Computed values

When BiMgBaF in P4/nmm, no. 129 is calculated with WC, the directionally averaged hole effective mass (harmonic mean) is 0.317 m_0.
When C4H10S in P1 is calculated with r2SCAN+D3(BJ), the directionally averaged hole effective mass (harmonic mean) is 3.961 m_0.
We ran r2SCAN on Sc2GeSe4 in C2/m and found that its directionally averaged hole effective mass (harmonic mean) is 0.752 m_0.
We ran r2SCAN on SiF4 in C2/c, no. 15 (remark: doubtful) and found that its directionally averaged hole effective mass (harmonic mean) is 7.334 m_0.
When CaKSbCl6 in P312, no. 149 is calculated with MS2 (remark: doubtful), the directionally averaged hole effective mass (harmonic mean) is 6.688 m_0.
We ran HISS on perovskite YGaO3 in Pnma and found that its directionally averaged hole effective mass (harmonic mean) is 1.305 m_0.
When Li2NaF3 in Immm, no. 71 is calculated with mBEEF (remark: doubtful), the directionally averaged hole effective mass (harmonic mean) is 2.533 m_0.
We ran HSE06+D3(BJ) on C12H16CdN2O8 in C2/m, no. 12 (remark: doubtful) and found that its directionally averaged hole effective mass (harmonic mean) is 3.934 m_0.
When In2MoWN6 in R3 is calculated with optB88-vdW, the directionally averaged hole effective mass (harmonic mean) is 0.909 m_0.
When CaSrBa2S4 in P2/m, no. 10 is calculated with TASK, the directionally averaged hole effective mass (harmonic mean) is 0.751 m_0.
When rosiaite (PbSb2O6) ((0001)-plane biaxial strain: -1.5%) is calculated with LAK, the directionally averaged hole effective mass (harmonic mean) is 0.682 m_0, the strain energy per atom is 6.660 meV/atom and the mean in-plane stress (negative in compression) is -4.445 GPa.
We ran HSE06+D3(BJ) on SiGeS4 in I41/a, no. 88 and found that its directionally averaged hole effective mass (harmonic mean) is 0.897 m_0, its Hill shear modulus is 22.63 GPa, its Hill-averaged Young's modulus is 56.65 GPa, its highest zone-center phonon frequency of the computed cell is 614.4 1/cm, its mixing enthalpy with respect to P42/nmc GeS2 and P42/nmc SiS2 is -4.397 meV/atom and its Poisson's ratio (Hill) is 0.252.
We ran r2SCAN on TlNa2SbSe4 in I-42m, no. 121 (remark: doubtful) and found that its directionally averaged hole effective mass (harmonic mean) is 1.284 m_0.
We ran LDA on 2H-SnS2 in P-3m1 (remark: doubtful) and found that its directionally averaged hole effective mass (harmonic mean) is 0.546 m_0.
We ran rVV10 on C8H8Cl4 in P21/c, no. 14 and found that its directionally averaged hole effective mass (harmonic mean) is 1.750 m_0.
We ran r2SCAN+D3(BJ)-ATM on IrCsTe2 in P-3m1, no. 164 and found that its directionally averaged hole effective mass (harmonic mean) is 1.213 m_0.
We ran PBEsol on Ta3N5 in Cmcm, no. 63 (uniaxial [100] strain of -3%) (remark: doubtful) and found that its directionally averaged hole effective mass (harmonic mean) is 0.501 m_0.
When ZnSe in P42/mnm (+1.5% biaxial strain in the (100) plane) is calculated with r2SCAN, the directionally averaged hole effective mass (harmonic mean) is 0.377 m_0, the strain energy per atom is 2.594 meV/atom and the mean in-plane stress (negative in compression) is 1.139 GPa. As measured, unstrained ZnSe (F-43m) has a hole mass of 0.6 m_e (density-of-states).
We ran r2SCAN+D4 on Mg2CdZnS4 in R3m and found that its directionally averaged hole effective mass (harmonic mean) is 1.393 m_0.
We ran r2SCAN+D3(BJ) on GaPSiSe in P3m1 and found that its directionally averaged hole effective mass (harmonic mean) is 0.362 m_0.
When Li2BaO2 in I41/amd, no. 141 is calculated with LDA, the directionally averaged hole effective mass (harmonic mean) is 1.090 m_0.
When Ga2K2As3 in P21/c, no. 14 (+2.25% uniaxial deformation along [100], cell otherwise fixed) is calculated with PBEsol, the directionally averaged hole effective mass (harmonic mean) is 0.354 m_0, the strain energy per atom is 2.747 meV/atom and the axial stress under uniaxial loading (tensile positive) is 1.496 GPa.
We ran LDA on Cd2As2O7 in P-1, no. 2 and found that its directionally averaged hole effective mass (harmonic mean) is 1.696 m_0.
When SiSSe in P21/c, no. 14 (+2% uniaxial deformation along [001], cell otherwise fixed) is calculated with LDA (remark: doubtful), the directionally averaged hole effective mass (harmonic mean) is 1.436 m_0.